Q: What does r²SCAN give for LaCo₄B₄ in #86?
A: The volume of the unit cell is 189.4 Å³, the number of atoms in the cell is 18 and the volume per atom is 10.52 Å³.

Q: What does HSE12 give for Au₁₀SnGe in #2?
A: The volume of the conventional unit cell is 216.4 Å³, the number of formula units Z is 1 and the volume per atom is 18.04 Å³.

Task: estimate the r²SCAN result for Re3B2C in P3m1.
Answer: volume of the conventional unit cell (Z = 1) 61.74 Å³ and volume per atom 10.29 Å³

Task: estimate the PBEsol result for Pb₂MgGeS₄ in #25.
Answer: cell volume (8 atoms) 176.2 Å³

Q: What does r²SCAN give for YPtSn2 in Cmcm?
A: The volume of the unit cell (16 atoms) is 378.6 Å³ and the volume per atom is 23.66 Å³.

Task: estimate the PBE result for Sc3Zr in I4/mmm.
Answer: cell volume V 190.9 Å³, number of formula units Z 2 and volume per atom 23.86 Å³

Task: estimate the r2SCAN+rVV10 result for Ba₂CuSbI₂ in #160.
Answer: volume of the conventional unit cell (hexagonal axes) 692.8 Å³ and number of formula units Z 3

Task: estimate the PET-MAD-S 1.6 (machine-learned potential) result for Hg₃S₂Se in #8.
Answer: unit cell volume 655.6 Å³, number of formula units Z 4 and volume per atom 27.32 Å³

Q: What does SevenNet-0 (machine-learned potential) give for Ce₂ZnZrO₆ in #225?
A: The cell volume V is 541.0 Å³ and the number of formula units Z is 4.

Q: What does MACE-MPA-0+D3(BJ) (machine-learned potential) give for cubic BN?
A: The conventional cell volume is 47.24 Å³ and the number of atoms in the cell is 8.

Q: What does MACE-MPA-0 (machine-learned potential) give for Ba4PbZr5O15 in P4/mmm?
A: The volume of the unit cell is 383.0 Å³, the number of formula units Z is 1 and the volume per atom is 15.32 Å³.

Q: What does PBE+D3(BJ) give for InGaS₂ in #160?
A: The cell volume V (hexagonal axes, 12 atoms) is 282.9 Å³ and the volume per atom is 23.57 Å³.

Task: estimate the PW91 result for half-Heusler NiMnSb.
Answer: unit cell volume (Z = 4) 208.6 Å³ and volume per atom 17.38 Å³

Task: estimate the r²SCAN result for PtAlSi in #216.
Answer: volume of the conventional unit cell (Z = 4) 195.0 Å³

Task: estimate the Stillinger-Weber (force field) result for sphalerite-type CdTe.
Answer: unit cell volume (Z = 4) 275.4 Å³ and volume per atom 34.43 Å³

Q: What does r2SCAN+rVV10 give for Tl₂U₂S₅ in #64?
A: The unit-cell volume is 897.8 Å³ and the number of formula units Z is 4.

Task: estimate the r2SCAN+rVV10 result for Cu₂PtTe₆ in #162.
Answer: volume of the conventional unit cell (9 atoms) 214.7 Å³

Q: What does PET-MAD-S 1.6 (machine-learned potential) give for Mg₂SnCdSe₄ in #12?
A: The conventional cell volume is 365.7 Å³ and the number of formula units Z is 2.

Task: estimate the r²SCAN result for SrAu4Ge3 in P4/mmm.
Answer: conventional cell volume 166.1 Å³ and number of atoms in the cell 8

Task: estimate the r2SCAN+rVV10 result for YAg₂In in #225.
Answer: conventional cell volume (16 atoms) 330.6 Å³ and volume per atom 20.66 Å³

Task: estimate the MACE-MPA-0 (machine-learned potential) result for TiMo₂CrC₄ in #25.
Answer: conventional cell volume (Z = 1) 78.96 Å³

Q: What does r²SCAN give for KNO in C2/m?
A: The unit-cell volume is 187.3 Å³ and the number of atoms in the cell is 12.

Task: estimate the r²SCAN result for Y2MgSiO6 in P21/c.
Answer: cell volume 206.8 Å³ and number of formula units Z 2

Task: estimate the r²SCAN result for B₂NP in #156.
Answer: unit-cell volume 35.15 Å³ and number of atoms in the cell 4